Ag2TiCl6 in R-3 / PBEsol / volume of the conventional unit cell (hexagonal axes, 27 atoms) 613.8 Å³ / volume per atom 22.73 Å³
intermetallic IrRhSn4 in P4/mmm / BLYP / volume of the conventional unit cell 142.3 Å³ / number of atoms in the cell 6 / volume per atom 23.72 Å³
Sr2HfMnO6 in P4/mmm / SevenNet-l3i5 (machine-learned potential) (remark: not the ground state) / volume of the conventional unit cell (10 atoms) 131.3 Å³
YAgSnPbS4 in P2/m / BEEF-vdW / volume of the conventional unit cell 195.4 Å³ / number of atoms in the cell 8